* HgAlInSe4 (I-4): DFT (PBEsol) c33 45.09 GPa, c44 25.35 GPa, highest Gamma-point phonon wavenumber of the calculated cell 359.1 cm⁻¹, formation energy referenced to the I-4 phases of HgIn2Se4 and HgAl2Se4 0.948 meV per atom, Poisson's ratio (Voigt–Reuss–Hill average) 0.282, longitudinal wave velocity of the polycrystalline aggregate 3.063 km s⁻¹
* BaV4O6 (P4/mmm): r2SCAN meta-GGA c33 330.1 GPa, c44 125.5 GPa, Poisson's ratio (Voigt–Reuss–Hill average) 0.234, longitudinal wave velocity of the polycrystalline aggregate 8.096 km s⁻¹, shear sound speed (polycrystalline) 4.770 km s⁻¹, θD^el 709.0 K
* rutile-type CoF2: HSEsol c33 217 GPa, c44 40.8 GPa, c66 95.2 GPa
* sursassite Mn2Al3Si3O11(OH)3: HSE06+D3 (remark: D3 may have made this false; near a switch in D3) c33 298 GPa, c44 72.2 GPa, c66 95.4 GPa
* rock-salt LaTe (Fm-3m): HSE06+D3 c33 187 GPa, c44 7.3 GPa, c66 7.3 GPa
* Ge13C (I-4m2): DFT (PBEsol) c33 121.0 GPa, c44 59.20 GPa, Poisson's ratio (Voigt–Reuss–Hill average) 0.238, empirical Vickers hardness estimate 7.130 GPa, longitudinal wave velocity of the polycrystalline aggregate 5.053 km s⁻¹, shear sound speed (polycrystalline) 2.962 km s⁻¹
* Ti2N2Te (P-3m1): HSE06 hybrid DFT c33 197.2 GPa, c44 77.17 GPa, Poisson's ratio (Voigt–Reuss–Hill average) 0.286, longitudinal wave velocity of the polycrystalline aggregate 6.210 km s⁻¹, shear sound speed (polycrystalline) 3.401 km s⁻¹, θD^el 468.2 K
* LaHfAs (P4/nmm): HSEsol c33 152.3 GPa, c44 33.03 GPa, Poisson's ratio (Voigt–Reuss–Hill average) 0.300, longitudinal wave velocity of the polycrystalline aggregate 3.986 km s⁻¹, shear sound speed (polycrystalline) 2.130 km s⁻¹, θD^el 246.4 K